Simulation summary

Q: What does r2SCAN+rVV10 give for germanium(II) sulfide (GeS) (space group No. 38)?
A: The interband part of Im ε(ω) at a photon energy of 0.5 eV is 1.4, the interband part of Im ε(ω) at a photon energy of 0.75 eV is 1.3, the interband part of Im ε(ω) at a photon energy of 1 eV is 1.4, the interband part of Im ε(ω) at a photon energy of 1.25 eV is 1.5, the interband part of Im ε(ω) at a photon energy of 1.5 eV is 2.0 and the interband part of Im ε(ω) at a photon energy of 2 eV is 7.9.

Task: estimate the r²SCAN result for GaAuHf (space group No. 187).
Answer: interband part of Im ε(ω) at a photon energy of 3 eV 15 and interband part of Im ε(ω) at a photon energy of 5 eV 10

Task: estimate the r²SCAN result for SrCuSi2 (space group Pnma).
Answer: interband part of Im ε(ω) at a photon energy of 3 eV 14 and interband part of Im ε(ω) at a photon energy of 5 eV 7.9

Q: What does r²SCAN give for Zr2GeSb (space group No. 166)?
A: The interband part of Im ε(ω) at a photon energy of 3 eV is 15 and the interband part of Im ε(ω) at a photon energy of 5 eV is 11.

Q: What does r²SCAN give for AlZnIrCa (space group No. 12)?
A: The interband part of Im ε(ω) at a photon energy of 0.5 eV is 68, the interband part of Im ε(ω) at a photon energy of 0.75 eV is 49, the interband part of Im ε(ω) at a photon energy of 1 eV is 29, the interband part of Im ε(ω) at a photon energy of 1.25 eV is 23, the interband part of Im ε(ω) at a photon energy of 1.5 eV is 20 and the interband part of Im ε(ω) at a photon energy of 2 eV is 15.

Task: estimate the r2SCAN+rVV10 result for Y3AsTe2 (space group No. 71).
Answer: interband part of Im ε(ω) at a photon energy of 0.5 eV 19, interband part of Im ε(ω) at a photon energy of 0.75 eV 2.7, interband part of Im ε(ω) at a photon energy of 1 eV 5.1, interband part of Im ε(ω) at a photon energy of 1.25 eV 7.3, interband part of Im ε(ω) at a photon energy of 1.5 eV 5.6 and interband part of Im ε(ω) at a photon energy of 2 eV 3.1

Task: estimate the r²SCAN result for Ga5RhSc (space group No. 123).
Answer: interband part of Im ε(ω) at a photon energy of 3 eV 18 and interband part of Im ε(ω) at a photon energy of 5 eV 9.4

Q: What does r²SCAN give for Ir4Hf3Sc (space group No. 47)?
A: The interband part of Im ε(ω) at a photon energy of 0.5 eV is 33, the interband part of Im ε(ω) at a photon energy of 0.75 eV is 27, the interband part of Im ε(ω) at a photon energy of 1 eV is 21, the interband part of Im ε(ω) at a photon energy of 1.25 eV is 18, the interband part of Im ε(ω) at a photon energy of 1.5 eV is 17 and the interband part of Im ε(ω) at a photon energy of 2 eV is 20.

Task: estimate the r²SCAN result for Ir2La3B2N3 (space group No. 139).
Answer: interband part of Im ε(ω) at a photon energy of 3 eV 11 and interband part of Im ε(ω) at a photon energy of 5 eV 7.4

Task: estimate the r²SCAN result for Pd6YCa (space group No. 123).
Answer: interband part of Im ε(ω) at a photon energy of 0.5 eV 7.4, interband part of Im ε(ω) at a photon energy of 0.75 eV 3.5, interband part of Im ε(ω) at a photon energy of 1 eV 5.7, interband part of Im ε(ω) at a photon energy of 1.25 eV 20, interband part of Im ε(ω) at a photon energy of 1.5 eV 21 and interband part of Im ε(ω) at a photon energy of 2 eV 13

Q: What does r²SCAN give for AgBa2O2F2 (space group No. 139)?
A: The interband part of Im ε(ω) at a photon energy of 3 eV is 0.53 and the interband part of Im ε(ω) at a photon energy of 5 eV is 0.71.

Task: estimate the r²SCAN result for TaFe2Rh (space group P4/mmm).
Answer: interband part of Im ε(ω) at a photon energy of 3 eV 26 and interband part of Im ε(ω) at a photon energy of 5 eV 10

Task: estimate the r²SCAN result for Ba2Rh4BiSb3 (space group P-4m2).
Answer: interband part of Im ε(ω) at a photon energy of 3 eV 5.7 and interband part of Im ε(ω) at a photon energy of 5 eV 8.8

Task: estimate the r²SCAN result for L1₁-ordered CuPt.
Answer: interband part of Im ε(ω) at a photon energy of 0.5 eV 63, interband part of Im ε(ω) at a photon energy of 0.75 eV 50, interband part of Im ε(ω) at a photon energy of 1 eV 39, interband part of Im ε(ω) at a photon energy of 1.25 eV 28, interband part of Im ε(ω) at a photon energy of 1.5 eV 21 and interband part of Im ε(ω) at a photon energy of 2 eV 17

Q: What does r²SCAN give for PtIrFeV (space group No. 47)?
A: The interband part of Im ε(ω) at a photon energy of 0.5 eV is 40, the interband part of Im ε(ω) at a photon energy of 0.75 eV is 36, the interband part of Im ε(ω) at a photon energy of 1 eV is 34, the interband part of Im ε(ω) at a photon energy of 1.25 eV is 30, the interband part of Im ε(ω) at a photon energy of 1.5 eV is 36 and the interband part of Im ε(ω) at a photon energy of 2 eV is 46.

Q: What does r2SCAN+rVV10 give for IrSrSb (space group No. 12)?
A: The interband part of Im ε(ω) at a photon energy of 0.5 eV is 19, the interband part of Im ε(ω) at a photon energy of 0.75 eV is 16, the interband part of Im ε(ω) at a photon energy of 1 eV is 19, the interband part of Im ε(ω) at a photon energy of 1.25 eV is 22, the interband part of Im ε(ω) at a photon energy of 1.5 eV is 21 and the interband part of Im ε(ω) at a photon energy of 2 eV is 15.

Q: What does r²SCAN give for Ti3RuIr2 (space group P4/mmm)?
A: The interband part of Im ε(ω) at a photon energy of 3 eV is 28 and the interband part of Im ε(ω) at a photon energy of 5 eV is 15.

Q: What does r²SCAN give for PdNi8 (space group No. 139)?
A: The interband part of Im ε(ω) at a photon energy of 0.5 eV is 48, the interband part of Im ε(ω) at a photon energy of 0.75 eV is 32, the interband part of Im ε(ω) at a photon energy of 1 eV is 31, the interband part of Im ε(ω) at a photon energy of 1.25 eV is 36, the interband part of Im ε(ω) at a photon energy of 1.5 eV is 30 and the interband part of Im ε(ω) at a photon energy of 2 eV is 21.

Q: What does r2SCAN+rVV10 give for Th6Sb3AsP2 (space group No. 12)?
A: The interband part of Im ε(ω) at a photon energy of 3 eV is 11 and the interband part of Im ε(ω) at a photon energy of 5 eV is 8.0.

Q: What does r²SCAN give for Ni2Ca3Si7 (space group No. 65)?
A: The interband part of Im ε(ω) at a photon energy of 0.5 eV is 71, the interband part of Im ε(ω) at a photon energy of 0.75 eV is 35, the interband part of Im ε(ω) at a photon energy of 1 eV is 22, the interband part of Im ε(ω) at a photon energy of 1.25 eV is 22, the interband part of Im ε(ω) at a photon energy of 1.5 eV is 23 and the interband part of Im ε(ω) at a photon energy of 2 eV is 16.

Task: estimate the r²SCAN result for Ir2NiMo (space group No. 59).
Answer: interband part of Im ε(ω) at a photon energy of 0.5 eV 74, interband part of Im ε(ω) at a photon energy of 0.75 eV 56, interband part of Im ε(ω) at a photon energy of 1 eV 57, interband part of Im ε(ω) at a photon energy of 1.25 eV 42, interband part of Im ε(ω) at a photon energy of 1.5 eV 42 and interband part of Im ε(ω) at a photon energy of 2 eV 42

Task: estimate the r²SCAN result for Pt2Nb5Ti (space group No. 115).
Answer: interband part of Im ε(ω) at a photon energy of 3 eV 16 and interband part of Im ε(ω) at a photon energy of 5 eV 13

Task: estimate the r²SCAN result for OsFeSc (space group No. 74).
Answer: interband part of Im ε(ω) at a photon energy of 0.5 eV 39, interband part of Im ε(ω) at a photon energy of 0.75 eV 38, interband part of Im ε(ω) at a photon energy of 1 eV 41, interband part of Im ε(ω) at a photon energy of 1.25 eV 41, interband part of Im ε(ω) at a photon energy of 1.5 eV 36 and interband part of Im ε(ω) at a photon energy of 2 eV 25

Task: estimate the r²SCAN result for NiCoSb4 (space group No. 10).
Answer: interband part of Im ε(ω) at a photon energy of 3 eV 25 and interband part of Im ε(ω) at a photon energy of 5 eV 8.0

Task: estimate the r²SCAN result for Au2Mg5Ca (space group No. 71).
Answer: interband part of Im ε(ω) at a photon energy of 0.5 eV 90, interband part of Im ε(ω) at a photon energy of 0.75 eV 56, interband part of Im ε(ω) at a photon energy of 1 eV 33, interband part of Im ε(ω) at a photon energy of 1.25 eV 20, interband part of Im ε(ω) at a photon energy of 1.5 eV 17 and interband part of Im ε(ω) at a photon energy of 2 eV 11

Task: estimate the r²SCAN result for Ni8Al2Si (space group C2/m).
Answer: interband part of Im ε(ω) at a photon energy of 0.5 eV 75, interband part of Im ε(ω) at a photon energy of 0.75 eV 51, interband part of Im ε(ω) at a photon energy of 1 eV 39, interband part of Im ε(ω) at a photon energy of 1.25 eV 33, interband part of Im ε(ω) at a photon energy of 1.5 eV 25 and interband part of Im ε(ω) at a photon energy of 2 eV 17

Q: What does r²SCAN give for ZnCuYCa (space group No. 99)?
A: The interband part of Im ε(ω) at a photon energy of 3 eV is 9.3 and the interband part of Im ε(ω) at a photon energy of 5 eV is 5.0.

Q: What does r²SCAN give for InRhNiHf (space group No. 216)?
A: The interband part of Im ε(ω) at a photon energy of 0.5 eV is 84, the interband part of Im ε(ω) at a photon energy of 0.75 eV is 38, the interband part of Im ε(ω) at a photon energy of 1 eV is 31, the interband part of Im ε(ω) at a photon energy of 1.25 eV is 20, the interband part of Im ε(ω) at a photon energy of 1.5 eV is 14 and the interband part of Im ε(ω) at a photon energy of 2 eV is 11.

Task: estimate the r²SCAN result for Sc5Rh6Cu (space group Immm).
Answer: interband part of Im ε(ω) at a photon energy of 3 eV 11 and interband part of Im ε(ω) at a photon energy of 5 eV 15

Task: estimate the r²SCAN result for ZnAgCuTi (space group No. 216).
Answer: interband part of Im ε(ω) at a photon energy of 0.5 eV 23, interband part of Im ε(ω) at a photon energy of 0.75 eV 37, interband part of Im ε(ω) at a photon energy of 1 eV 36, interband part of Im ε(ω) at a photon energy of 1.25 eV 27, interband part of Im ε(ω) at a photon energy of 1.5 eV 17 and interband part of Im ε(ω) at a photon energy of 2 eV 13

Q: What does r²SCAN give for ZnNi2Mg2 (space group No. 71)?
A: The interband part of Im ε(ω) at a photon energy of 0.5 eV is 66, the interband part of Im ε(ω) at a photon energy of 0.75 eV is 28, the interband part of Im ε(ω) at a photon energy of 1 eV is 22, the interband part of Im ε(ω) at a photon energy of 1.25 eV is 23, the interband part of Im ε(ω) at a photon energy of 1.5 eV is 21 and the interband part of Im ε(ω) at a photon energy of 2 eV is 16.

Q: What does r²SCAN give for Pd4Sc3Ge2Si2 (space group No. 71)?
A: The interband part of Im ε(ω) at a photon energy of 3 eV is 14 and the interband part of Im ε(ω) at a photon energy of 5 eV is 8.4.